zinc-blende hafnium carbide (No. 216) was studied in PET-MAD-S 1.6+D3(BJ) (machine-learned potential), where its unit cell volume (8 atoms) equals 125.7 Å³.
Within HISS+SOC, full-Heusler TiRu2Si is found to have a unit cell volume of 206.9 Å³, a number of formula units Z of 4 and a volume per atom of 12.93 Å³.
Within GGA-PBE, CrFeNi4S8 (No. 216) is found to have a unit cell volume of 851.6 Å³ and a number of formula units Z of 4.
Within r²SCAN, Sc3ZrBi2 (P-4m2) is found to have a unit cell volume (6 atoms) of 147.0 Å³ and a volume per atom of 24.50 Å³.
ordered BeZn0.75Cd0.25S0.5Te1.5 (No. 42) was studied in MACE-MPA-0 (machine-learned potential), where its unit cell volume (64 atoms) equals 1573 Å³ and its volume per atom equals 24.57 Å³.
Within HSE06+D3, C2H6Cd (No. 14) is found to have a unit cell volume (Z = 4) of 389.9 Å³.
Within r²SCAN, HfRu2Zn (No. 123) is found to have a unit cell volume (4 atoms) of 60.48 Å³ and a volume per atom of 15.12 Å³.
Within r²SCAN, monoclinic iron germanide is found to have a unit cell volume (16 atoms) of 226.9 Å³.
Within bond-order (force field), Cd2TeSe (No. 115) is found to have a unit cell volume of 122.5 Å³ and a number of formula units Z of 1.
Within r²SCAN+D3(BJ), zirconium tungstate (ZrW2O8) (No. 164) is found to have a unit cell volume (Z = 1) of 176.1 Å³.
Within r²SCAN+rVV10, K2GeTeS2 (No. 12) is found to have a unit cell volume (24 atoms) of 734.4 Å³.
γ-copper(I) chloride was studied in GGA-PBE, where its unit cell volume (Z = 4) equals 160.1 Å³.
Within GGA-PBE, PdPtCu6 (No. 225) is found to have a unit cell volume (32 atoms) of 413.0 Å³.
Within r²SCAN, SnSb3 (Pmm2) is found to have a unit cell volume of 122.7 Å³ and a number of atoms in the cell of 4.
NbV2Pd3 (No. 123) was studied in SCAN, where its unit cell volume (6 atoms) equals 86.50 Å³ and its volume per atom equals 14.42 Å³.
SRO (SrRuO3) (No. 74) was studied in vdW-DF-C09, where its unit cell volume equals 240.9 Å³, its number of atoms in the cell equals 20 and its volume per atom equals 12.04 Å³.
Within HSE, wurtzite cadmium telluride is found to have a unit cell volume (4 atoms) of 141.4 Å³ and a volume per atom of 35.35 Å³.
Within RPBE, B1 gadolinium arsenide is found to have a unit cell volume (Z = 4) of 210.8 Å³.
Within PET-OMat-S (machine-learned potential), Ga2Al3P3Sb2 (Imm2) is found to have a unit cell volume of 484.2 Å³ and a number of formula units Z of 2.
Within r²SCAN, CaMgAgGa2 (No. 119) is found to have a unit cell volume (10 atoms) of 209.8 Å³.
Within r²SCAN+U, KVHSe2O7 (No. 11) is found to have a unit cell volume (Z = 2) of 332.9 Å³.
Ti6IrGa (Pm-3) was studied in LDA, where its unit cell volume (8 atoms) equals 119.4 Å³.
Within MS1, Cr6GaP (No. 200) is found to have a unit cell volume of 89.29 Å³ and a number of atoms in the cell of 8.
RaPr2PdO5 (P4/mbm) was studied in r²SCAN, where its unit cell volume (18 atoms) equals 281.3 Å³.